[r²SCAN] Sc4PSe2S (space group #10), neutral native S interstitial (S_i), 32 atoms/cell: max. displacement of host atoms = 0.478 Å
[r2SCAN+rVV10] diaboleite (Pb2Cu(OH)4Cl2): elastic shear modulus = 17.8 GPa, elastic modulus (E) = 46.7 GPa, Poisson ratio = 0.31, mass per unit volume = 5.51 g/cm^3, bulk modulus of elasticity = 39.3 GPa, universal anisotropy index A^U = 1.1 [observed: density 5.42 g/cm³ (diaboleite, single crystal, microbalance)]